Calculated properties

Formula; Space group; System; Functional; Remark; Result; observed
Bi2SrBa2; No. 36; -; r2SCAN and r2SCAN+rVV10; -; "na 2.951; nb 2.921; nc 2.941"; -
HfGa; Pbcm; -; r2SCAN; metallic, and in good metals electrons carry most of the heat; "Pugh's ratio B/G 1.54; longitudinal sound velocity 4.61 km s⁻¹; S-wave velocity VS 2.72 km s⁻¹; mean acoustic wave velocity 3.01 km s⁻¹; TD 341 K; κ_min 0.81 W/(m K)"; -
LaMoN3; C2/c; -; r2SCAN; -; enthalpy of formation -1.1 eV atom⁻¹; -
Ga2Cu4Sr3; No. 12; -; r2SCAN; -; "Re(ε) at 633 nm -9.4; Im(ε) at 633 nm 14"; -
Cmcm CaPtO3(011) on top of Pnnm PtO2(110); -; -; r2SCAN+rVV10 with HSE06 band edges; -; "ΔEv (CaPtO3 relative to PtO2) 0.02 eV; ΔEc (CaPtO3 relative to PtO2) 1.02 eV"; -
inverse spinel NFO; No. 74; -; revPBE+D3; D3 may have made this false; enthalpy of formation -1.1 eV atom⁻¹; NiFe2O4 (trevorite, Fd-3m): formation enthalpy -258.1 kcal/mol
Pm-3m KMgF3(110) on top of I4/mmm Bi2O2Te(103); -; -; r2SCAN+rVV10 with HSE06 band edges; -; ΔEv (KMgF3 relative to Bi2O2Te) -5.56 eV; -
FeMn5Nb6; No. 71; -; r2SCAN; metallic, and in good metals electrons carry most of the heat; "Pugh's ratio B/G 2.34; longitudinal sound velocity 6.38 km s⁻¹; S-wave velocity VS 3.33 km s⁻¹; mean acoustic wave velocity 3.72 km s⁻¹; TD 457 K; κ_min 1.2 W/(m K)"; -
ordered In0.25Ga0.75P0.5Sb0.5; No. 156; -; r2SCAN; without LO-TO splitting; highest-frequency Γ mode without LO–TO splitting 350 cm^-1; -
trigonal lanthanum trifluoride; -; migration of the La vacancy, ion charge: 3, path: the easiest; HSE06 on a learned potential's paths; -; migration barrier Em 2.17 eV; -
CuYBaTe3; No. 63; at a temperature of 600 K; r2SCAN+rVV10; -; "heat-carrier mean free path (median) 8.2 nm; median group velocity of heat-carrying phonons 1.8 km s⁻¹; median relaxation time τ of the heat carriers 5.4 ps"; -
Fr2NaMoBr6; Fm-3m; -; HSE06; -; max. abs. magnetic moment per Mo atom (within atomic spheres) 2.25 μ_B; -
niobium monoselenide; No. 187; -; LDA; -; N(E) within ~0.4 eV of EF 0.633 states/eV per atom; -
yttrium scandate; No. 62; O(i), at the defect's most favorable μ limit; r2SCAN with HSE06 band edges; -; defect formation energy E^f for a mid-gap Fermi level 1.00 eV; -
Sc6Ir2O; P21/c; -; r2SCAN; -; C46 0.9 GPa; -
ordered Hg0.5Zn0.5Se0.75Te0.25; No. 5; -; r2SCAN; -; "directional harmonic mean hole mass ⟨1/mh*⟩⁻¹ 0.108 m_e; GH 20.15 GPa; VRH Young's modulus 53.70 GPa; Poisson's ratio νH in the Hill approximation 0.333; polycrystalline longitudinal elastic wave velocity vl 3.430 km s⁻¹"; -
AgAl0.733Sc0.267O2; R-3m; random alloy; HSE06; -; calculated Eg^SOC 2.92 eV; -
MgSiB; R3m; -; r2SCAN; -; "C11 302 GPa; C12 44.9 GPa; C13 23.3 GPa; C33 167 GPa; C44 33.0 GPa; C14 -11.7 GPa"; -
IrSc2O6; No. 136; -; r2SCAN; -; volume per atom 12 A^3/atom; -
C16H16N6O12; No. 2; -; HSE06; -; "calculated Eg (direct) 3.44 eV; calculated Eg^SOC 3.42 eV"; -
Ga3IrEu2; No. 194; -; r2SCAN; -; bulk modulus 79 GPa; -
Cs3Na2CuAs2; P63/mmc; -; r2SCAN+rVV10 shifted to the HSE06 gap; -; "static refractive index n(0) 2.57; ε∞ 6.59; n(589 nm) 3.13; long-wavelength birefringence 0.244; Δn at 589 nm 0.882; direct optical absorption onset E_onset at 1 μm⁻¹ 1.63 eV"; -
TiCu2Rb2S4; No. 132; F(S), at the defect's most favorable μ limit; r2SCAN with HSE06 band edges; further charges may be stable; defect formation energy E^f for a mid-gap Fermi level 1.29 eV; -
Zr4O5N2; No. 15; -; r2SCAN; -; volume per atom 12 A^3/atom; -
BiLaO2S; No. 156; -; r2SCAN; -; "powder SHG coefficient 20.1 pm/V; maximum SHG coefficient d for parallel pump and harmonic polarizations 29.3 pm/V; Miller's delta 0.115 pm/V"; -
Mn6SbO12; No. 148; at a temperature of 300 K; r2SCAN+U; -; "heat-carrier mean free path (median) 24 nm; median group velocity of heat-carrying phonons 3.3 km s⁻¹; median relaxation time τ of the heat carriers 5.7 ps"; -
amorphous Si50Al40Ti10 oxide; -; -; r2SCAN+rVV10; a learned potential made the glass; "cv (harmonic, 100 K) 0.255 kJ/(kg K); cv (harmonic, 150 K) 0.412 kJ/(kg K); cv (harmonic, 200 K) 0.545 kJ/(kg K); cv (harmonic, 250 K) 0.656 kJ/(kg K); cv (harmonic, 300 K) 0.746 kJ/(kg K); cv (harmonic, 400 K) 0.878 kJ/(kg K)"; -
margarosanite (PbCa2Si3O9); -; at a temperature of 300 K; r2SCAN; -; "heat-carrier mean free path (median) 22 nm; median group velocity of heat-carrying phonons 2.3 km s⁻¹; median relaxation time τ of the heat carriers 8.8 ps"; -
amorphous In-Si-Sn-Mg-O (cation ratio In:Si:Sn:Mg = 41:24:23:12); -; -; r2SCAN+rVV10; a learned potential made the glass; "glass-limit thermal conductivity at 300 K from Cahill's formula 0.92 W/(m K); Cahill-Pohl minimum thermal conductivity at high temperature 1.0 W/(m K); longitudinal sound speed cL 4.97 km s⁻¹; vT 2.58 km s⁻¹"; -
KVHFI2; Pmmm; -; optB88-vdW; -; calculated E_gap 0.0 eV; -
Al5Mo; No. 182; Ir(Al) (site 2 of 3), substitution level 1/40; PBEsol; -; N(E) within ~0.4 eV of EF 0.290 states/eV per atom; -
CrSr5N5; No. 12; -; r2SCAN shifted to the HSE06 gap; -; "static refractive index n(0) 3.02; ε∞ 9.11; n(589 nm) 2.51; long-wavelength birefringence 0.736; Δn at 589 nm 0.642; direct optical absorption onset E_onset at 1 μm⁻¹ 0.77 eV"; -